Compound	Space group	Method	Theoretical smallest direct gap [eV]
KH2S3	No. 1	DFT-HSE06	3.23